Li2HgSiS3Se (Cm), Cm order with 50% unlike pairs / PET-OMat-S (machine-learned potential) / total energy with respect to the Cm configuration with 67% unlike-atom pairs: 10.56 meV atom⁻¹